Simulation summary

According to r²SCAN, Li2Mg2Hf4Os3 (space group I4/mmm) (no spin) has a formation enthalpy of -0.37 eV per atom.

At the r2SCAN+rVV10 level, BrF<sub>2</sub> (space group C2, #5) shows a formation enthalpy of -0.79 eV per atom.